DFT-r2SCAN run on Ca5Ir3O12 (P-62m), (10-10) face finished: surface energy γ = 0.97 J/m^2
DFT-HSE06 run on SrNiGa3 (I4mm), (100) surface, 6.4 Å film (remark: doubtful: it includes the strain energy of another functional's geometry) finished: surface energy γ = 0.97 J/m^2
DFT-r2SCAN run on CuSiON (Cmce), (131) face finished: surface energy γ = 1.54 J/m^2
DFT-r2SCAN run on Ir2ZnAl (P4/mmm), (110) face finished: surface energy γ = 2.35 J/m^2
DFT-r2SCAN run on Sc7Pt2S2 (Imm2), (011) face finished: surface energy γ = 0.98 J/m^2
DFT-r2SCAN run on Ni4Si (I4/m), (310) surface, no spin finished: surface energy γ = 2.33 J/m^2
r2SCAN+U run on Ba2MnTeO6 (Fm-3m), (111) face, terminated by half a layer of Mn over BaO3 finished: surface energy γ = 1.09 J/m^2
DFT-r2SCAN run on BaMg12 (I4/mmm), (110) face, terminated by half a layer of BaMg2 over 2 Mg finished: surface energy γ = 0.81 J/m^2
DFT-r2SCAN run on Ga(IO3)3 (P63), (10-11) face (remark: may be polar) finished: surface energy γ = 0.68 J/m^2
DFT-r2SCAN run on Fe5Ni7 (P4/mmm), (113) surface finished: surface energy γ = 2.33 J/m^2
DFT-r2SCAN run on FeNiSbAs (Pmn21), (110) surface finished: surface energy γ = 0.86 J/m^2
RPBE run on ThPd5Cd2 (P4/mmm), (113) face finished: surface energy γ = 0.96 J/m^2